According to r²SCAN with HSE06 band edges, Ge on C's site in Si2(CN2)N2 [Aea2] (remark: further charges may be stable) has a transition level above valence band (+1/0) of 0.81 eV, a transition level below conduction band (+1/0) of 4.97 eV, a transition level above valence band (0/-1) of 2.79 eV, a transition level below conduction band (0/-1) of 2.98 eV, a transition level above valence band (-1/-2) of 4.12 eV and a transition level below conduction band (-1/-2) of 1.65 eV.